Simulation summary

According to MGGAC, tetragonal Co$_3$Cd$_2$ intermetallic (space group No. 123) has a N(E) within ~0.2 eV of E$_F$ of 0.482 states/eV per atom, a spin polarisation near the Fermi level of -36.08 % and a largest atomic spin magnetic moment of 2.140 μ_B.
At the rSCAN level, rhombohedral lanthanum palladium germanide La$_2$Pd$_3$Ge (space group No. 166) shows a N(E) within ~0.2 eV of E$_F$ of 0.670 states/eV per atom.
At the r2SCAN+SOC level, orthorhombic Ta$_5$Mo intermetallic (space group No. 65) shows a N(E) within ~0.2 eV of E$_F$ of 1.070 states/eV per atom.
According to LDA, Nb2Ta2CN2 (space group Imm2) has a N(E) within ~0.2 eV of E$_F$ of 0.441 states/eV per atom.
At the BEEF-vdW level, cubic Re$_3$Ir intermetallic (space group No. 221) shows a N(E) within ~0.2 eV of E$_F$ of 0.775 states/eV per atom, an average v$_F$ of 5.287 10⁵ m/s, a Voigt–Reuss–Hill shear modulus of 204.7 GPa, an E$_{Hill}$ of 517.2 GPa, a C11 of 543.0 GPa and a C12 of 274.6 GPa.
At the AM05 level, monoclinic SnAg$_2$SbSe$_4$ (space group No. 10) (at the lattice parameters of Ag$_2$SnSbTe$_4$) shows a N(E) within ~0.2 eV of E$_F$ of 0.302 states/eV per atom.
According to SCAN, cubic HfAuCu$_4$ intermetallic (space group No. 216) has a N(E) within ~0.2 eV of E$_F$ of 0.492 states/eV per atom.
At the r²SCAN level, a (100)-oriented surface of tetragonal Mg$_2$Rh$_2$Al intermetallic (space group No. 127) (6.3 Å thick film) shows a N(E) within ~0.2 eV of E$_F$ of 0.424 states/eV per atom.
At the optB88-vdW level, orthorhombic Y$_4$AsBiSb$_2$ (space group No. 65) (ε$_{biax}$ = -2.4% in the (001) plane) shows a N(E) within ~0.2 eV of E$_F$ of 0.149 states/eV per atom, a strain energy per atom of 13.95 meV per atom and a mean biaxial stress (tension positive) of -3.297 GPa.
According to LDA, cubic TiIr$_4$Cu intermetallic (space group No. 216) has a N(E) within ~0.2 eV of E$_F$ of 1.161 states/eV per atom.
At the rev-vdW-DF2 level, tetragonal Ca$_2$Ag intermetallic (space group No. 140) shows a N(E) within ~0.2 eV of E$_F$ of 0.772 states/eV per atom.
At the LDA level, tetragonal ScHf$_2$Cu$_3$ intermetallic (space group No. 123) (at the lattice parameters of ScHf$_2$Rh$_3$) shows a N(E) within ~0.2 eV of E$_F$ of 1.110 states/eV per atom.
According to HSE, a cubic cobalt gallium germanide CoGaGe(110) slab (space group No. 216) (9.8 Å thick film) has a N(E) within ~0.2 eV of E$_F$ of 0.427 states/eV per atom.
At the PBEsol+SOC level, CoIn2Cu (space group P4/mmm) (remark: not the ground state) shows a N(E) within ~0.2 eV of E$_F$ of 0.442 states/eV per atom, a largest atomic spin magnetic moment of 0.755 μ_B and a largest magnitude of the atomic orbital moment μ$_L$ of 0.065 μ_B.
At the PBEsol+SOC level, a slab model of the (10$\bar{1}$1) surface of Ti$_3$In$_2$ intermetallic (roughly 8 Å in thickness, a {411} face of the cubic parent, outermost indium substituted with cadmium) shows a N(E) within ~0.2 eV of E$_F$ of 1.301 states/eV per atom, a largest atomic spin magnetic moment of 0.893 μ_B and a largest magnitude of the atomic orbital moment μ$_L$ of 0.015 μ_B.
At the GGA-PBEsol level, tetragonal Nb$_2$VZn intermetallic (space group No. 123) shows a N(E) within ~0.2 eV of E$_F$ of 0.875 states/eV per atom, an average v$_F$ of 3.181 10⁵ m/s, a Voigt–Reuss–Hill shear modulus of 42.44 GPa, an E$_{Hill}$ of 117.6 GPa, a C11 of 230.2 GPa and a C12 of 164.9 GPa.
According to r²SCAN, cubic TiTaNb$_2$ intermetallic (space group No. 216) has a N(E) within ~0.2 eV of E$_F$ of 1.694 states/eV per atom and an average v$_F$ of 4.232 10⁵ m/s.
According to BEEF-vdW, the (100) surface of CaNiSi3 (space group I4mm) (8.1 Å film) has a N(E) within ~0.2 eV of E$_F$ of 0.412 states/eV per atom.
According to HSE, orthorhombic Ta$_3$MoCo$_2$ intermetallic (space group No. 42) has a N(E) within ~0.2 eV of E$_F$ of 0.582 states/eV per atom.
According to GGA-PBEsol, a slab model of the (101) surface of VCr$_4$Al intermetallic (approx. thickness 8 Å, Fe instead of the outermost Cr) has a N(E) within ~0.2 eV of E$_F$ of 0.996 states/eV per atom, a spin polarisation near the Fermi level of -1.07 % and a largest atomic spin magnetic moment of 2.131 μ_B.
At the optPBE-vdW level, tetragonal TaFeGa$_5$ intermetallic (space group No. 123) (ε$_{biax}$ = -0.75% in the (001) plane) (remark: doubtful: the k-mesh, or the interpolation on it, may be too coarse) shows a N(E) within ~0.2 eV of E$_F$ of 0.489 states/eV per atom.
According to HSE, cubic yttrium zirconium fluoride YZrF$_6$ (space group No. 225) (under uniaxial strain of +1.5% in the [110] direction, other dimensions fixed) has a N(E) within ~0.2 eV of E$_F$ of 0.553 states/eV per atom, a strain energy per atom of -7.889 meV per atom and an axial stress under uniaxial loading (tensile positive) of 1.088 GPa.
According to HSE, orthorhombic V$_2$NbCN$_2$ (space group No. 38) has a N(E) within ~0.2 eV of E$_F$ of 0.446 states/eV per atom.
According to optB86b-vdW, trigonal Nb$_4$VMo intermetallic (space group No. 164) has a N(E) within ~0.2 eV of E$_F$ of 1.327 states/eV per atom.